First-principles data

1. Y2ScC (C2/c, monoclinic): r²SCAN+SOC volume of the unit cell (Z = 4) 378.4 Å³
2. Ta2WCo5 (Pmmm, orthorhombic): PET-OMat-S (machine-learned potential) volume of the unit cell (Z = 1) 103.2 Å³, volume per atom 12.89 Å³
3. Au3SnP7 (P21/m): r²SCAN volume of the unit cell (Z = 2) 427.7 Å³
4. Rb2LiScCl6 (Fm-3m, cubic): r²SCAN+rVV10 volume of the unit cell (40 atoms) 1001 Å³
5. Cs2LiGaH4F2 (C2/m, monoclinic): PET-MAD-S 1.6 (machine-learned potential) volume of the unit cell 334.3 Å³, number of atoms in the cell 20
6. rhombohedral antimony(III) iodide: PBE+D3(BJ) volume of the unit cell (hexagonal axes, 24 atoms) 968.6 Å³, volume per atom 40.36 Å³
7. IrPt2 (P-3m1): SevenNet-0 (machine-learned potential) volume of the unit cell 45.93 Å³, number of formula units Z 1
8. In2V2O7 (C2/m, monoclinic): r²SCAN volume of the unit cell 293.0 Å³, number of formula units Z 2
9. La4Ni3Pd (Pmm2, orthorhombic): r²SCAN volume of the unit cell (8 atoms) 187.5 Å³
10. Sn2BiTaO6 (Fm-3m, cubic): PBEsol volume of the unit cell 609.8 Å³, number of formula units Z 4
11. rock-salt CaO (Fm-3m): PBE volume of the unit cell 112.8 Å³, number of formula units Z 4
12. 2H-gallium(III) arsenide: PET-OMAD-S (machine-learned potential) volume of the unit cell (Z = 2) 90.84 Å³
13. HgZn2S2Te (Imm2, orthorhombic): BEEF-vdW volume of the unit cell 308.9 Å³, number of formula units Z 2
14. Ag2CdSnTe4 (I-4, tetragonal): r²SCAN volume of the unit cell (16 atoms) 543.4 Å³
15. Mn10Zn2C5 (C2/m): r²SCAN volume of the unit cell (Z = 2) 373.0 Å³
16. CsZnCrSe3 (Cmcm, orthorhombic): r²SCAN+rVV10 volume of the unit cell 619.7 Å³, number of atoms in the cell 24
17. OI2 (I4_1/amd, tetragonal): HSE06+D3(BJ) volume of the unit cell 668.1 Å³, number of formula units Z 8, volume per atom 27.84 Å³
18. Hg3SSe2 (P3m1): HSE06 volume of the unit cell 170.3 Å³, number of atoms in the cell 6
19. Cr2O5 (dichromium pentoxide) (Pmmn, orthorhombic): rev-vdW-DF2 (remark: doubtful) volume of the unit cell 178.8 Å³, number of formula units Z 2
20. Y2Pd3Si2 (C2/m): r²SCAN volume of the unit cell (Z = 2) 253.1 Å³, volume per atom 18.08 Å³
21. Bi2Mg9Te6 (C2): r²SCAN+rVV10 volume of the unit cell (Z = 2) 1139 Å³
22. CoRhAl (P3m1): PBEsol volume of the unit cell (Z = 1) 37.65 Å³
23. CsPbBr3 (cesium lead tribromide) (I4/mcm, tetragonal): optB88-vdW volume of the unit cell 802.6 Å³, number of formula units Z 4, volume per atom 40.13 Å³
24. InGaAl2N4 (C2/m, monoclinic): PBEsol volume of the unit cell 154.8 Å³, number of formula units Z 2